TiNb2Co6Ga3 (space group Immm) | MACE-MPA-0 (machine-learned potential) | unit cell volume (Z = 2) 308.3 Å³
Rb3MgH5 (space group I4/mcm) | PBE | cell volume V (Z = 4) 787.3 Å³